| Formula | Symmetry | Functional | net spin moment [Bohr magnetons per atom] |
|---|---|---|---|
| LaSc2O4 | Cmcm, orthorhombic | DFT-PBE | 0.00 |
| Sr2ZrGeO6 | Fm-3m, cubic | DFT (r2SCAN) | 0.00 |
| SrCaTiO4 | I4mm, tetragonal | DFT (r2SCAN) | 0.00 |
| LuSbO4 | I4_1/a, tetragonal | r2SCAN+rVV10 | 0.00 |